crystal	symmetry	system	functional	remark	result
ordered Na0.5Li0.5AuF4	C2/m	(001) in-plane biaxial strain of +3.6%	HSE06	doubtful: two programs disagree under PBEsol	lowest optical phonon at the zone centre (negative if imaginary) -115.6 cm⁻¹
MnCoCaGe2	I-4m2	biaxially strained by +1.5% in the (001) plane, cell otherwise fixed	PBEsol	-	lowest optical phonon at the zone centre (negative if imaginary) 114.0 cm⁻¹
Mg5PbSe6	C2/m	-	HSE06	-	mean electron effective mass 0.38 electron masses
ScCu3S3	R-3	-	r²SCAN + SOC	-	valence spin splitting 0.00 meV; valence spin splitting coefficient α 0.00 eV Å; conduction spin splitting 0.00 meV; conduction spin splitting coefficient α 0.00 eV Å
TiMnSr2O6	Fm-3m	-	r²SCAN+U	-	rms displacement along one axis at 298 K (Sr) 0.074 Å; rms displacement along one axis at 298 K (Mn) 0.049 Å; rms displacement along one axis at 298 K (Ti) 0.057 Å; rms displacement along one axis at 298 K (O) 0.080 Å
Zn5Cu4Hf	P4/mmm	-	r2SCAN	-	interband ε2 (0.5 eV) 105; interband ε2 (0.75 eV) 65; interband ε2 (1 eV) 36; interband ε2 (1.25 eV) 22; interband ε2 (1.5 eV) 11; interband ε2 (2 eV) 5.3
Cs2I4O11	P21	temperature: 300	HSE06	-	lattice thermal conductivity in its best direction at 300 K by the Boltzmann equation in HSE06 0.74 W/(m K); mean lattice thermal conductivity with one isotope of each element at 300 K by the Boltzmann equation in HSE06 0.56 W/(m K); share of the heat-carrying phonons' scattering that is by four-phonon collisions at 300 K by the Boltzmann equation in HSE06 16.7 %; free path beyond which half of the heat is carried at 300 K by the Boltzmann equation in HSE06 5.0 nm; lattice thermal conductivity along a at 300 K by the Boltzmann equation in HSE06 0.71 W/(m K); lattice thermal conductivity along b at 300 K by the Boltzmann equation in HSE06 0.44 W/(m K)
rhodium monosilicide	P21/c	conduction-band electrons	HSE06 + SOC	-	Seebeck coefficient at 600 K (doping 1e+18 per cm³) -6 μV/K; Seebeck coefficient at 600 K (doping 1e+19 per cm³) -7 μV/K; Seebeck coefficient at 600 K (doping 1e+20 per cm³) -17 μV/K; Seebeck coefficient at 600 K (doping 1e+21 per cm³) -72 μV/K
ZnNa2GeO4	Pc	-	r2SCAN	-	vibrational free energy (50 K) 62 meV/atom; vibrational free energy (100 K) 60 meV/atom; vibrational free energy (200 K) 50 meV/atom; vibrational free energy (298 K) 31 meV/atom; vibrational free energy (600 K) -62 meV/atom; vibrational free energy (1000 K) -242 meV/atom
Mg7NiO8	P4/mmm	at 300 K	r²SCAN+U	-	frequency below which heat is carried (50%) 100 cm-1; frequency below which heat is carried (90%) 338 cm-1
SnNa2BrI3	I4mm	-	r²SCANh	-	computed band gap 1.6 eV
P63/mmc Zn(0001) on C2 Ni5Ge3(100)	-	-	r²SCAN+rVV10	-	work of separation 2.58 J/m²; shortest distance across 2.37 Å; contact potential -0.60 eV
Cs2AgSnCl6	I4/mmm	-	r²SCAN+rVV10	-	states at the Fermi level per eV per atom of its element (Ag 4d) 0.095; states at the Fermi level per eV per atom of its element (Sn 5s) 0.45; states at the Fermi level per eV per atom of its element (Sn 5p) 0.020; states at the Fermi level per eV per atom of its element (Cl 3p) 0.11
CuNi4Ca	P-6m2	-	r2SCAN	-	elastic constant (C11) 207 GPa; elastic constant (C12) 86.1 GPa; elastic constant (C13) 88.1 GPa; elastic constant (C33) 275 GPa; elastic constant (C44) 68.5 GPa
orthorhombic lanthanum lutetium oxide	-	Zr on the Lu site	r²SCAN with HSE06 band edges	further charges may be stable	emission width at 300 K (hole capture at charge 0) 0.61 eV
Ba5Si8O21	C2/c	conduction-band electrons	r²SCAN + SOC	-	Seebeck coefficient at 600 K (doping 1e+18 per cm³) -484 μV/K; Seebeck coefficient at 600 K (doping 1e+19 per cm³) -289 μV/K; Seebeck coefficient at 600 K (doping 1e+20 per cm³) -112 μV/K